Simulation summary

compound  space group  theory  result
Zn2Ga2S5  P-3m1  DFT (LDA)  unit cell volume (Z = 1) 150.4 Å³
LiCa2AlSi2  P21/m  DFT (r2SCAN)  conventional cell volume (Z = 2) 249.7 Å³; volume per atom 20.81 Å³
In3PSb2  I4/mmm  DFT (r2SCAN)  unit-cell volume (12 atoms) 311.0 Å³
CaSc2Se4  Cmcm  DFT (r2SCAN)  unit cell volume 666.7 Å³; number of atoms in the cell 28